Computed values

Fe4Rh3Ir [Pmmm] by r2SCAN meta-GGA => D(E$_F$) with spin-orbit interaction 0.77 per eV per atom, cohesion energy calculated with SO coupling 5.28 eV/atom
TiRuRh$_2$ [P4/mmm, no. 123] by r2SCAN meta-GGA => L* (CIELAB colour) 85, CIE a* -1, CIE 1976 b* coordinate -2, C* 2
ilmenite-type ZnTiO$_3$ [R-3, no. 148], neutral O vacancy by HSE06 hybrid DFT => change in net spin moment caused by a single vacancy 0.00 μ_B
CoNiSiP [Pmc21] by r2SCAN meta-GGA => formation energy from the elements -0.47 eV/atom
RuAgCu$_2$ [P2/m, no. 10], +3.6% isotropic strain within the (001) plane by OFR2 => calculated bandgap energy 0.00 eV
NiAs-type CrTe by r2SCAN meta-GGA => volume-normalised absorption cross-section of a small spherical particle in water over 400–700 nm 16 μm²/μm³, volume-normalised absorption cross-section of a small spherical particle in water over 700–1350 nm 17 μm²/μm³
SrCuCrTe$_3$ [P2$_1$/m, no. 11] by r2SCAN+rVV10 => density-of-states mass of conduction electrons 3.7 m_0, effective density of states in the conduction band at 300 K 1.8e+20 cm^-3, spacing of the two lowest conduction bands in the spin channel of the CBM 0.00 eV, m$_h$* 0.53 m_0, valence-band density-of-states effective mass 1.2 m_0, effective density of states for holes at T = 300 K 3.2e+19 cm^-3
Cu$_2$ZrTe$_3$ [C2/m, no. 12] by r2SCAN+rVV10 => incompressibility 49 GPa
AgCu$_2$AuSn$_2$ [I4mm, no. 107] by PET-OMat-S (machine-learned potential) => formation energy from the elements -0.04 eV/atom
CaSn(H$_2$PO$_2$)$_6$ [R-3, no. 148] by r2SCAN+rVV10 shifted to the HSE06 gap => n$_∞$ 1.61, high-frequency relative permittivity 2.59, refractive index at 589 nm 1.63, long-wavelength Δn 0.034, optical anisotropy Δn (589 nm) 0.035, constringence 57
Dy$_2$Ti$_2$O$_5$Se$_2$ [I4/mmm, no. 139] by r2SCAN shifted to the HSE06 gap (remark: 4f levels left out) => calculated blueshift of the absorption onset from the bandgap 0.85 eV, direct-transition absorption onset at α = 10 × 10⁴ cm⁻¹ 2.96 eV, 589 nm absorption coefficient due to k-conserving transitions 3.8 per μm, η$_{max}$ of an ideal 0.5 μm thick solar cell (direct transitions only) 12.5 %
(001) InAlP$_2$ surface [P-4m2, no. 115], outermost layer half a layer of In, subsurface P by r2SCAN meta-GGA => surface energy γ 1.13 J/m^2